Ir3Pd (Pm-3m, #221); LDA; cell volume: 55.54 Å³; number of formula units Z: 1
Cs3RbNa2Sb2 (P3m1, #156); PET-OMAD-S (machine-learned potential); cell volume: 341.6 Å³; number of formula units Z: 1
Ta2VSi6 (C222, #21); PET-OMAD-S (machine-learned potential); cell volume (Z = 2): 247.6 Å³
CsCrCl2F (P3_121, #152); r²SCAN; cell volume: 347.1 Å³; number of atoms in the cell: 15